DFT-r2SCAN predicts that cubic BiRb3 has a cell volume V (Z = 4) of 728.8 Å³.
PET-MAD-S 1.6 (machine-learned potential) gives ScGa2AlN4 (R-3m) a unit cell volume (hexagonal axes) of 229.7 Å³, a number of formula units Z of 3 and a volume per atom of 9.570 Å³.
DFT-r2SCAN predicts that Mg(ClO4)2 (P-3) has a volume of the unit cell of 148.5 Å³ and a number of formula units Z of 1.
DFT-r2SCAN gives Ta2ULiN4 (P2/m) a unit-cell volume of 90.24 Å³ and a number of atoms in the cell of 8.
DFT-PBE predicts that ordered GeS0.5Te0.5 (P4/mmm) has a unit-cell volume of 95.90 Å³ and a number of atoms in the cell of 4.
PET-OMat-S (machine-learned potential) predicts that Mg2BaO3 (Immm) has a unit cell volume (Z = 2) of 164.9 Å³.
r2SCAN+rVV10 predicts that Na4Ge2Te5 (P-1) has a unit cell volume of 671.0 Å³ and a number of formula units Z of 2.
r2SCAN+U predicts that MnPbLiCl6 (P-31c) has a cell volume V (Z = 2) of 438.1 Å³.
PET-OMat-S (machine-learned potential) gives AlBP2 (Cm) a cell volume V (Z = 4) of 257.7 Å³.
MS2 gives Ti2CS (P6_3/mmc) a unit cell volume (8 atoms) of 99.04 Å³.
HSEsol predicts that LaB6 (Pm-3m) has a unit cell volume of 70.14 Å³, a number of formula units Z of 1 and a volume per atom of 10.02 Å³.
PET-MAD-S 1.6 (machine-learned potential) gives ordered Mg0.5Zn0.5O (P-6m2) a unit cell volume (4 atoms) of 44.55 Å³.
PET-MAD-S 1.6 (machine-learned potential) gives CdRa2SeO6 (Fm-3m) a unit cell volume of 572.5 Å³ and a number of formula units Z of 4.
rVV10 predicts that Pt3TeS5 (Cm) has a conventional cell volume of 372.1 Å³ and a number of atoms in the cell of 18.
SevenNet-l3i5 (machine-learned potential) predicts that LiKH2O2 (Amm2) has a unit-cell volume of 152.3 Å³ and a number of formula units Z of 2.
SCAN predicts that alpha-Sc has a cell volume (2 atoms) of 49.92 Å³.